Computed values

According to HSE, RuGaCl6 in R-3 has a unit cell volume (hexagonal axes, 24 atoms) of 503.9 Å³.